We ran DFT (r2SCAN) on PbCdSn$_2$Se$_4$ (space group #10) (uniaxial strain ∥ [100]: +1.5%) and found that its longest distance from Sn to its first shell of neighbours is 3.065 Å.